Computed values

At the r2SCAN level, ZrCoZnIn (F-43m) shows a wavelength (dip in reflectance) of 570 nm and a reflectance (dip in reflectance) of 47 %.
At the HSE06 level, Cd substituting for In (site 1 of 3) in In3Ga2P5 (Cm) (1 in 9) shows a calculated widest gap near the Fermi level of 1.639 eV and a calculated gap between filled and empty levels of 0.000 eV.